DFT results

Crystal & Space group & Case & Functional & Remark & Result \\
\hline
NpCa$_2$K$_2$O$_6$ & C2/m & - & r2SCAN+U & - & nearest neighbours (Np–O) 2.07 Å; nearest neighbours (Ca–O) 2.33 Å; nearest neighbours (K–O) 2.76 Å \\
Na2OsO5 & Cc & - & r2SCAN meta-GGA & - & bulk modulus 32 GPa \\
Nb9PdAs7 & P-6 & (21-30) surface, ending in Nb2As over As and, on the other side, ending in As over As and Nb & r2SCAN meta-GGA & - & mean surface energy 1.84 J/m²; mean tensile surface stress averaged over directions 0.2 N/m \\
K2ZnGe2O6 & C2221 & - & r2SCAN meta-GGA & - & mean electron effective mass 0.43 electron masses \\
chalcopyrite MgSiN$_2$ & - & (110)-oriented surface & r2SCAN meta-GGA & - & surface energy 2.26 J/m² \\
ScCuTe$_2$ & C2/m & - & r2SCAN + spin-orbit coupling & The undoped crystal's own electrons and holes change the coefficient by 10 μV/K or more up to 10¹⁸ per cm³ at 300 K, up to 10¹⁹ at 600 K and up to 10²⁰ at 900 K, and the second set's often at heavier doping and lower temperature too. Those values hang on the gap, and on giving electrons and holes the same relaxation time. r2SCAN usually makes a gap too narrow. HSE06 gives these bands a gap of 0.48 eV & undoped Seebeck coefficient (third, 300 K) 65 μV/K; undoped Seebeck coefficient (third, 600 K) 50 μV/K; undoped Seebeck coefficient (third, 900 K) 159 μV/K \\
Mg4Ga & Imma & - & r2SCAN meta-GGA & - & reflectance (450 nm) 87 %; reflectance (550 nm) 85 %; reflectance (633 nm) 84 %; reflectance (650 nm) 84 % \\
ZrMnO$_3$ & R$\bar{3}$ & - & r2SCAN+U & - & volume 12.3 Å³ per atom \\